Simulation summary

Ba2Si in Pnma was studied in PBEsol, where its unit cell volume (Z = 4) equals 434.8 Å³.